First-principles data

formula & space group & system & functional & remark & result \\
\hline
1T-CrTe2 & P-3m1 & - & r2SCAN+rVV10 & - & area-normalized exfoliation energy 27.5 meV/Å^2 \\
Gd1 O4 Ru1 & P-1 & absolute temperature 600 K & r2SCAN & - & third- to second-order force ratio F$_{3}$/F$_{2}$ in percent at classical thermal displacements 22; percentage contribution of four-phonon processes to the scattering of heat-carrying phonons 13; percentage of lattice thermal conductivity from wave-like tunnelling 32 \\
Ag3 Bi2 Cs2 Rb1 & R-3m & - & HSE06 & - & calculated band gap 1.60 eV \\
Cs2 S4 Ti1 Zn1 & Fddd & - & HSEsol & - & E$_{form}$ -1.42 eV per atom \\
zuktamrurite (FeP$_{2}$) & - & p-type carriers & HSE06 + spin-orbit coupling & - & Seebeck coefficient α for a doping density of 1e+18/cm³ at 600 K 694 uV/K; Seebeck coefficient α for a doping density of 1e+19/cm³ at 600 K 496 uV/K; Seebeck coefficient α for a doping density of 1e+20/cm³ at 600 K 306 uV/K; Seebeck coefficient α for a doping density of 1e+21/cm³ at 600 K 154 uV/K \\
antifluorite Cl$_6$K$_2$Pt & - & S at the Cl position (SCl) & r2SCAN+rVV10 with HSE06 band edges & - & zero-phonon line for hole capture in charge state -1 2.73 eV; lattice reorganization energy λ (h⁺ capture, initial q = -1) 0.54 eV; ⟨ħω⟩ (h⁺ capture, initial q = -1) 20 meV; lower limit of the Huang-Rhys parameter for hole capture at q = -1 26.2; classical barrier for nonradiative hole capture in charge state -1 2.24 eV; luminescence peak if a centre of charge -1 captures a hole radiatively 2.19 eV \\
B1 Co1 Te3 & R-3 & - & r2SCAN+rVV10 & - & net magnetization 0.00 μB per atom \\
Cu1 Ir1 Rh4 & C2/m & - & HSE06 & - & calculated band gap 0.00 eV \\
Ca2 Ir1 Mn1 O6 & P2$_{1}$/c & - & HSE06 & - & max. abs. magnetic moment per Mn atom (within atomic spheres) 3.32 Bohr magnetons; max. abs. magnetic moment per Ir atom (within atomic spheres) 0.82 Bohr magnetons; max. abs. magnetic moment per O atom (within atomic spheres) 0.17 Bohr magnetons \\
Ge3 Ir2 Ru1 Sc3 & Amm2 & - & r2SCAN & - & intensity reflection coefficient at 450 nm 44 %; intensity reflection coefficient at 550 nm 41 %; intensity reflection coefficient at 633 nm 50 %; intensity reflection coefficient at 650 nm 52 % \\
Eu2 O12 W3 & C2/c & - & revPBE+D3 & D3 may have made this false & net magnetization 0.71 μB per atom \\
ordered Cd$_{0.75}$Zn$_{0.25}$Te & P-43m & - & r2SCAN+rVV10 and r2SCAN & - & effective LO phonon energy ħω_LO 21 meV \\